Calculated properties

CrNb2Te4 (C2/m, #12); r²SCAN; net magnetic moment 0.0 μB/atom
TiNb2Mo (Fm-3m), (110) surface, 4.5 Å film; r²SCAN+SOC; work function 4.4 eV
Er2B2O5Cl2 (Pbam); r²SCAN shifted to the HSE06 gap; refractive index at long wavelengths 1.65; electronic permittivity 2.72; refractive index at 589 nm 1.67; birefringence at long wavelengths 0.030; birefringence at 589 nm 0.035; Abbe number 52
MnFeZn4 (P4/mmm); PET-OMat-S (machine-learned potential); lowest optical phonon at the zone centre (negative if imaginary) 66.68 cm⁻¹
ReIn2H5 (I4mm, #107); r²SCAN+rVV10; energy above hull 45 meV/atom; cohesive energy 3.08 eV/atom; density 6.53 g/cm³; formation energy with spin-orbit coupling 0.052 eV/atom
Sr3B6O11F2 (P21), O vacancy, site 2a at 0.31 0.02 0.69; r²SCAN with HSE06 band edges (remark: further charges may be stable); emission width at 300 K (hole capture at charge +1) 1.17 eV
CsLuTe2 (P63/mmc, #194); r²SCAN+rVV10; energy above hull 0.0 meV/atom; cohesive energy 4.17 eV/atom; density 6.26 g/cm³; formation energy with spin-orbit coupling -1.570 eV/atom
LaYPd4Sn2 (P-6m2, #187); r²SCAN; superconducting temperature at other mu star (0.10) 0.70 K; superconducting temperature at other mu star (0.16) 0.14 K
plumbic oxide (I41/amd, #141); r²SCAN+rVV10; calculated smallest direct gap 0.592 eV
Rh3InPbS2 (R-3m, #166); HSE06+SOC; undoped Seebeck coefficient (a, 300 K) -23 μV/K; undoped Seebeck coefficient (a, 600 K) -28 μV/K; undoped Seebeck coefficient (a, 900 K) -26 μV/K; undoped Seebeck coefficient (c, 300 K) 8 μV/K; undoped Seebeck coefficient (c, 600 K) 20 μV/K; undoped Seebeck coefficient (c, 900 K) 35 μV/K
NaHgPO4 (Cmcm), at 300 K; r²SCAN; cubic forces at classical thermal displacements percent of harmonic 15
CdHg2Zn2S5 (R3m, #160); r²SCAN; bulk modulus 64 GPa
Ba6In2OF (Fm-3m); r²SCAN+rVV10; states at the Fermi level per eV per atom of its element (Ba 5d) 0.77; states at the Fermi level per eV per atom of its element (In 5s) 0.018; states at the Fermi level per eV per atom of its element (In 5p) 1.82; states at the Fermi level per eV per atom of its element (O 2p) 0.010; states at the Fermi level per eV per atom of its element (F 2p) 0.003
Sc3Te4 (Cmmm); r²SCAN+rVV10; unscreened plasma energy of free electrons 3.11 eV; least unscreened plasma energy over polarisations 2.95 eV; lowest plasmon 0.89 eV; width of clear window above plasmon 0.00 eV; sunlight absorbed by an opaque piece 66 %; daylight through a 10 nm film 40 %
Ti3CoIr2 (Cmmm, #65); r²SCAN; states at Fermi level with spin-orbit coupling 0.44 per eV per atom; cohesive energy with spin-orbit coupling 6.01 eV/atom
FePtPdNi (Pmm2, #25); GGA-PBEsol; longest distance from Ni to its first shell of neighbours 2.666 Å
Li2CdSnBr6 (R3, #146); r²SCAN+rVV10; electron density of states mass 3.1 m_e; effective density of conduction states at 300 K 1.4e+20 per cm³; distance to the next conduction band 0.86 eV; hole mass 2.7 m_e; hole density of states mass 8.0 m_e; effective density of valence states at 300 K 5.7e+20 per cm³
Ca6Au5Sn (Immm); r²SCAN; electrons per atom (filled shells, Au 5d) 9.8; band centre from the Fermi level (filled shells, Au 5d) -4.59 eV; electrons per atom (filled shells, Sn 5s) 1.7; band centre from the Fermi level (filled shells, Sn 5s) -7.08 eV; electrons per atom (filled shells, Sn 5p) 4.1; band centre from the Fermi level (filled shells, Sn 5p) -1.60 eV
KSe (P63/mmc); r²SCAN; lowest optical phonon at the zone centre (negative if imaginary) 41.56 cm⁻¹
Ba2Pt4SnSb3 (P-4m2, #115); r²SCAN; colour CIELAB (L*) 76; colour CIELAB (a*) 1; colour CIELAB (b*) 13; colour CIELAB (C*) 14
WNiRh6 (C2/m); r²SCAN+SOC; orbital moments (spins along b, W) -0.003 μB
ScZnGa (P-6m2, #187); r²SCAN; interband ε2 (0.5 eV) 29; interband ε2 (0.75 eV) 23; interband ε2 (1 eV) 18; interband ε2 (1.25 eV) 19; interband ε2 (1.5 eV) 20; interband ε2 (2 eV) 14
β-Al0.75Ga1.25O3/β-Al0.25Ga1.75O3 on β-Al0.75Ga1.25O3(001); a dielectric-dependent hybrid+SOC (remark: this method failed a lab check: barrier for holes); hole barrier from the first layer into the second -0.0584 eV
Zr18.18Al18.18O63.64 glass (at.%), Y atom occupying a Zr site (Y_Zr), mean over sites; HSE (remark: this method missed its lab check; a learned potential made the glass; only 3 of 6 sites gave a value); vertical level above valence band (charge 0 to -1) 2.38 eV; vertical level below conduction band (charge 0 to -1) 2.94 eV